Computed values

At the GFN1-xTB (tight binding) level, InGa3As4 [Pmm2, No. 25] (+1% (010) biaxial strain, out-of-plane dimension fixed) (remark: without LO-TO splitting) shows a highest optical phonon frequency at Γ of 237 1/cm.